Simulation summary

monoclinic Ca<sub>2</sub>WO<sub>5</sub> in C2 by DFT (LDA) (remark: doubtful: it includes the strain energy of another functional's geometry) => ΔH<sub>f</sub> -3.05 eV atom⁻¹
triclinic C<sub>15</sub>H<sub>10</sub>BBrF<sub>2</sub>N<sub>2</sub> in P-1 by r2SCAN+rVV10 => ΔH<sub>f</sub> -0.26 eV atom⁻¹
rhombohedral Ta<sub>2</sub>RuCoSi<sub>2</sub> in R-3m by DFT-PBEsol => ΔH<sub>f</sub> -0.18 eV atom⁻¹
Sr3Rh4Cu2 in C2/m by DFT-r2SCAN => ΔH<sub>f</sub> -0.20 eV atom⁻¹
Cd2TeS in P-4m2 by r2SCAN+rVV10 => ΔH<sub>f</sub> -0.61 eV atom⁻¹
SrCa2Cu2Si2 in R-3m by DFT-r2SCAN => ΔH<sub>f</sub> -0.39 eV atom⁻¹
orthorhombic AgPt<sub>3</sub> in Pmmm by r2SCAN-L => ΔH<sub>f</sub> 0.01 eV atom⁻¹
Hf3Se2Te4 in P-3m1 by optB88-vdW => ΔH<sub>f</sub> -1.13 eV atom⁻¹